DFT results

## CsLiWO4 (I-4)
r²SCAN results
EST (electron): 1.05 eV
self-trapped electron level depth: 2.76 eV
depth of the small electron polaron state localised on tungsten: 2.76 eV

## Rb2Mo2O7 (No. 15)
r²SCAN results
EST (electron): 0.73 eV
self-trapped electron level depth: 1.87 eV
depth of the small electron polaron state localised on molybdenum: 1.87 eV